Calculations on Sr6S5Se (C2/m, no. 12) with GGA-PBEsol yield a unit cell volume of 650.5 Å³ and a number of formula units Z of 2. Calculations on tetragonal LaSeF with SevenNet-l3i5 (machine-learned potential) yield a cell volume V (6 atoms) of 124.9 Å³.